Computed values

rVV10 gives URu2Si2 [I4/mmm] a volume of the conventional unit cell of 168.9 Å³ and a number of formula units Z of 2.
DFT-PBEsol gives anti-NiAs-type NbN a unit cell volume (4 atoms) of 41.75 Å³.
MACE-MPA-0 (machine-learned potential) predicts that Sn2Ti2Sc2O [No. 139] has a volume of the conventional unit cell of 266.4 Å³, a number of atoms in the cell of 14 and a volume per atom of 19.03 Å³.
DFT-HSE06 gives KSbO2 [No. 15] a cell volume V of 312.8 Å³ and a number of formula units Z of 4.